According to r2SCAN+U, CsMnReCl7 (space group P3m1, no. 156) has a volumetric mass density of 3.67 g cm⁻³ and a decomposition energy ΔE_d (compound minus competing phases) of 88 meV per atom.
According to PBEsol, ScZrHg (space group I4mm) has a ρ(300 K) of 36.5 μΩ·cm.
At the the RPA on the volume (on PBEsol's orbitals) level, Na2TiTeO6 (space group R3) shows a volume in the random-phase approximation of 12.42 Å³/atom.
At the r²SCAN level, Cu5Pd2O8 (space group C2/m) shows a formation energy from the elements of -0.64 eV atom⁻¹.
According to r²SCAN, Zn4B6O13 (space group I-43m) has a volumetric mass density of 4.27 g cm⁻³, a decomposition energy ΔE_d (compound minus competing phases) of -51 meV per atom and an atomization energy per atom of 5.78 eV atom⁻¹.
At the PBE level, HfRe2 (space group P63/mmc) shows a net magnetization of 0.00 μB/atom.
At the PBEsol level, ordered Hf0.25Zr0.75N (space group I4/mmm, no. 139) shows a compression modulus of 274 GPa.
According to PBE, the (110) surface of TiS2 (space group I-42d) (9.6 Å film) (remark: doubtful: the cells may differ in a second way, such as a distortion that only some of them made, so their differences needn't come from the stated change) has a specific surface energy of 0.06 J m-2.